DFT results

WC gives a neutral interstitial F atom in CdFe2O4 in I41/amd (simulation box of 28 atoms) (remark: doubtful: the moment doesn't fit the electron count, so bands are partly filled on this k-mesh) a net spin magnetization integrated over the cell of 1.3 Bohr magnetons and a largest local magnetic moment (spin contribution) of 3.729 Bohr magnetons.
DD-r2SCANH predicts that Sn at the Nb position in BrI2NbO in C2 (16.7% Sn doping) (remark: doubtful) has a net spin magnetization integrated over the cell of 0.000 Bohr magnetons and a largest local magnetic moment (spin contribution) of 0.114 Bohr magnetons.
BEEF-vdW gives Au at the Nb position in palmierite-type Ba3Nb2O8 (site fraction 1/4) a net spin magnetization integrated over the cell of 2 Bohr magnetons and a largest local magnetic moment (spin contribution) of 0.566 Bohr magnetons.
DFT-r2SCAN predicts that Ge at the Ga position (site 2 of 2) in Al2GaP3 in P3m1 (site fraction 1/8) (remark: doubtful: the moment doesn't fit the electron count, so bands are partly filled on this k-mesh) has a net spin magnetization integrated over the cell of 0.556 Bohr magnetons and a largest local magnetic moment (spin contribution) of 0.079 Bohr magnetons.